{"compound": "fluorite EuF2", "method": "r²SCAN+D4", "conventional cell volume [Å³]": 194.6, "number of formula units Z": 4}
{"compound": "Sn2GeSi", "space_group": "P-4m2", "method": "GFN1-xTB (tight binding)", "cell volume [Å³]": 111.7, "number of formula units Z": 1}
{"compound": "V2PdAu2", "space_group": "Immm", "method": "DFT (r2SCAN)", "volume of the conventional unit cell [Å³]": 157.5, "number of atoms in the cell": 10}
{"compound": "HfCu4Zn4", "space_group": "I4/mmm", "method": "PET-MAD-S 1.6 (machine-learned potential)", "remark": "doubtful: it relaxed to a cell whose proportions differ from the given one's by over 8%", "cell volume V [Å³]": 246.5, "number of formula units Z": 2}